First-principles data

Calculations on ScPtCa2O6 in P21/c with r2SCAN yield a shear modulus of 77.3 GPa, a Young's modulus of 201 GPa, a Poisson ratio of 0.30, a density of 5.79 g/cm³, a hydrostatic bulk modulus of 168 GPa and a universal anisotropy index of 0.18.

Calculations on chalcopyrite silver indium sulfide in I-42d with r²SCAN+rVV10 yield a shear modulus of 13 GPa and a Young's modulus of 38 GPa.

With r2SCAN, we obtain for YPd2GeSi in I4mm a shear modulus of 50.2 GPa, a Young's modulus of 134 GPa, a Poisson ratio of 0.33, a density of 7.62 g/cm³, a hydrostatic bulk modulus of 131 GPa and a universal anisotropy index of 0.31.

With r2SCAN, we obtain for MgCa4Sr4 in I4/mmm a shear modulus of 5.3 GPa, a Young's modulus of 14.2 GPa, a Poisson ratio of 0.34, a density of 2.16 g/cm³, a hydrostatic bulk modulus of 15.1 GPa and a universal anisotropy index of 12.

With r2SCAN, we obtain for Nb2HfC3 in P-3m1 a shear modulus of 212 GPa and a Young's modulus of 511 GPa.

Calculations on Ru3Zr3SiP2 in P-62m with r2SCAN yield a shear modulus of 110 GPa, a Young's modulus of 282 GPa, a Poisson ratio of 0.28, a density of 7.99 g/cm³, a hydrostatic bulk modulus of 218 GPa and a universal anisotropy index of 0.10.

With r2SCAN, we obtain for ZnCuPd2 in P4/mmm a shear modulus of 61.2 GPa, a Young's modulus of 164 GPa, a Poisson ratio of 0.34, a density of 10.5 g/cm³, a hydrostatic bulk modulus of 169 GPa and a universal anisotropy index of 1.6.

With r2SCAN, we obtain for Ru3Mn in P63/mmc (spin polarisation off) a shear modulus of 190 GPa and a Young's modulus of 479 GPa.